Calculations on intermetallic Mg3IrCu (Cmcm) with r2SCAN meta-GGA yield an energy above hull of 66 meV/atom, a cohesive energy of 3.46 eV/atom, a states at Fermi level of 0.34 per eV per atom, an unenhanced Sommerfeld coefficient of 4.05 mJ/(mol K²), a density of 6.73 g/cm³ and a formation energy with spin-orbit coupling of -0.211 eV/atom.
With r2SCAN+rVV10, we obtain for thulium iron antimonide (Tm6FeSb2) (P-62m) an energy above hull of 0.0 meV/atom, a states at Fermi level of 0.59 per eV per atom, an unenhanced Sommerfeld coefficient of 12.60 mJ/(mol K²), a density of 9.55 g/cm³, a net moment without 4f moments of 0.67 μB per formula unit and a formation energy with spin-orbit coupling of -0.646 eV/atom.
Calculations on intermetallic Pd2MnAl (P4/mmm) with r2SCAN meta-GGA yield an energy above hull of 29 meV/atom, a cohesive energy of 4.46 eV/atom, a states at Fermi level of 0.40 per eV per atom, an unenhanced Sommerfeld coefficient of 3.76 mJ/(mol K²) and a density of 8.41 g/cm³.
With r2SCAN meta-GGA, we obtain for intermetallic MoRhPt6 (C2/m) an energy above hull of 22 meV/atom, a cohesive energy of 5.84 eV/atom, a states at Fermi level of 0.78 per eV per atom, an unenhanced Sommerfeld coefficient of 14.72 mJ/(mol K²), a density of 18.92 g/cm³ and a formation energy with spin-orbit coupling of -0.187 eV/atom.
Calculations on MgZrRhPt (F-43m) with r2SCAN meta-GGA yield an energy above hull of 37 meV/atom, a cohesive energy of 5.55 eV/atom, a states at Fermi level of 0.62 per eV per atom, an unenhanced Sommerfeld coefficient of 5.88 mJ/(mol K²), a density of 10.27 g/cm³ and a formation energy with spin-orbit coupling of -0.907 eV/atom.
With r2SCAN meta-GGA, we obtain for intermetallic YScRh (Pnma) an energy above hull of 0.0 meV/atom, a cohesive energy of 5.25 eV/atom, a states at Fermi level of 0.74 per eV per atom, an unenhanced Sommerfeld coefficient of 5.25 mJ/(mol K²) and a density of 5.92 g/cm³.
Calculations on Mg3NiPd2In3 (P-62m) with r2SCAN meta-GGA yield an energy above hull of 13 meV/atom, a cohesive energy of 3.22 eV/atom, a states at Fermi level of 0.35 per eV per atom, an unenhanced Sommerfeld coefficient of 7.38 mJ/(mol K²) and a density of 7.06 g/cm³.
With r2SCAN meta-GGA, we obtain for Y2IrAgC (P4/mmm) an energy above hull of 0.0 meV/atom, a cohesive energy of 5.79 eV/atom, a states at Fermi level of 0.29 per eV per atom, an unenhanced Sommerfeld coefficient of 3.45 mJ/(mol K²), a density of 8.40 g/cm³ and a formation energy with spin-orbit coupling of -0.616 eV/atom.
Calculations on intermetallic Y2RhAgAl4 (Amm2) with r2SCAN meta-GGA yield an energy above hull of 56 meV/atom, a cohesive energy of 4.52 eV/atom, a states at Fermi level of 0.41 per eV per atom, an unenhanced Sommerfeld coefficient of 7.76 mJ/(mol K²) and a density of 5.36 g/cm³.
Calculations on intermetallic NbV (Pm-3m) with r2SCAN meta-GGA yield an energy above hull of 77 meV/atom, a cohesive energy of 5.52 eV/atom, a states at Fermi level of 1.57 per eV per atom, an unenhanced Sommerfeld coefficient of 7.40 mJ/(mol K²) and a density of 7.44 g/cm³. Experiment gives Nb0.5V0.5 (alloy, Im-3m) a Sommerfeld coefficient of 8.16 mJ/(mol K²).
With r2SCAN meta-GGA, we obtain for intermetallic Ca2Ag4Al5 (Fmmm) an energy above hull of 55 meV/atom, a cohesive energy of 3.30 eV/atom, a states at Fermi level of 0.26 per eV per atom, an unenhanced Sommerfeld coefficient of 6.7 mJ/(mol K²) and a density of 4.82 g/cm³.
With r2SCAN meta-GGA, we obtain for SrMg11Ag (C2/m) an energy above hull of 9 meV/atom, a cohesive energy of 1.88 eV/atom, a states at Fermi level of 0.48 per eV per atom, an unenhanced Sommerfeld coefficient of 14.7 mJ/(mol K²) and a density of 2.47 g/cm³.